| crystal | space group | theory | ħω_p (Drude) [eV] |
|---|---|---|---|
| LiI3 | P-62c | r2SCAN+D4, from the optical spectrum | 4.99 |
| Rb₂C₆H | No. 164 | r2SCAN+rVV10, from the optical spectrum | 3.71 |